Simulation summary

According to r²SCAN+rVV10, monoclinic Rb₂PrUS₄ [P2/m] has an energy above hull of 0.0 meV/atom, a states at Fermi level of 0.06 per eV per atom, an unenhanced Sommerfeld coefficient of 1.12 mJ/(mol K²), a density of 4.84 g/cm³ and a net moment without 4f moments of 3 μB per formula unit.